Simulation summary

K$_{4}$TlF$_{5}$ [I4] | DFT (PBEsol) | volume of the conventional unit cell (20 atoms) 384.4 Å³
CsRuWO$_{6}$ [Imma] | DFT (r2SCAN) | unit cell volume 536.0 Å³ | number of atoms in the cell 36 | volume per atom 14.89 Å³
SrRh$_{6}$As$_{4}$ [P$\bar{6}$m2] | DFT (r2SCAN) | volume of the conventional unit cell (11 atoms) 174.2 Å³
Ti2CoSb [P21/m] | optPBE-vdW | unit cell volume 138.7 Å³ | number of formula units Z 2